Calculations on the 121Sb Mössbauer spectrum of Fr2AgSbBr6 (space group Fm-3m) with r2SCAN+rVV10 yield a Sb isomer shift relative to InSb of -9.20 mm/s and a Sb quadrupole interaction eQV_zz of 0.00 mm/s. Calculations on the 121Sb nuclear gamma resonance (NGR) spectrum of Ti4AlC2Sb (space group No. 187) with DFT (r2SCAN) yield a Sb isomer shift relative to InSb of -0.20 mm/s, a Sb quadrupole interaction eQV_zz of 11.68 mm/s, a Sb-site V_zz of -26.6 ×10²¹ V/m² and an asymmetry parameter η of the Sb EFG tensor of 0.00. With DFT (r2SCAN), we obtain for the 121Sb nuclear gamma resonance (NGR) spectrum of Ta3CSb (space group No. 63) a Sb isomer shift relative to InSb of 2.45 mm/s, a Sb quadrupole interaction eQV_zz of -1.52 mm/s, a Sb-site V_zz of 3.46 ×10²¹ V/m² and an asymmetry parameter η of the Sb EFG tensor of 0.11. Calculations on the 121Sb nuclear gamma resonance (NGR) spectrum of Y3SbS (space group No. 63) with r2SCAN+rVV10 yield a Sb isomer shift relative to InSb of 1.75 mm/s, a Sb quadrupole interaction eQV_zz of 4.51 mm/s and a Sb-site V_zz of -10.3 ×10²¹ V/m². With r2SCAN+rVV10, we obtain for the 121Sb Mössbauer spectrum of La4SbTe2S (space group P2/m) a Sb isomer shift relative to InSb of 1.16 mm/s, a Sb quadrupole interaction eQV_zz of -0.39 mm/s, a Sb-site V_zz of 0.88 ×10²¹ V/m² and an asymmetry parameter η of the Sb EFG tensor of 0.66. With r2SCAN+rVV10, we obtain for the 121Sb nuclear gamma resonance (NGR) spectrum of Y3BiSb2 (space group No. 71) a Sb isomer shift relative to InSb of 1.49 mm/s, a Sb quadrupole interaction eQV_zz of -0.24 mm/s, a Sb-site V_zz of 0.56 ×10²¹ V/m² and an asymmetry parameter η of the Sb EFG tensor of 0.41. With r2SCAN+rVV10, we obtain for the 121Sb nuclear gamma resonance (NGR) spectrum of GdSbO2Br2 (space group No. 99) a Sb isomer shift relative to InSb of -8.61 mm/s, a Sb quadrupole interaction eQV_zz of 4.31 mm/s, a Sb-site V_zz of -9.83 ×10²¹ V/m² and an asymmetry parameter η of the Sb EFG tensor of 0.00. With r2SCAN+rVV10, we obtain for the 121Sb nuclear gamma resonance (NGR) spectrum of HgSb2 (space group No. 141) a Sb isomer shift relative to InSb of -2.61 mm/s, a Sb quadrupole interaction eQV_zz of 4.93 mm/s, a Sb-site V_zz of -11.2 ×10²¹ V/m² and an asymmetry parameter η of the Sb EFG tensor of 0.32.